DFT results

| crystal | symmetry | functional | remark | result |
|---|---|---|---|---|
| 1T-platinum ditelluride | - | r2SCAN+rVV10 | - | average net Bader charge per Pt atom -0.45 e; average net Bader charge per Te atom 0.22 e |
| Cr2MnRu | P4mm | r2SCAN | - | R at λ = 450 nm 58 %; R at λ = 550 nm 57 %; R at λ = 633 nm 53 %; R at λ = 650 nm 53 % |
| film of amorphous Mg0.7Tb0.3O1.15 on GaN | - | dielectric-dependent PBE0 | a learned potential made the glass; 4f levels left out | calculated insulator band gap 5.495 eV |
| Mg6P3N | Ia-3 | r2SCAN | - | average volume per atom 19 Å³/atom |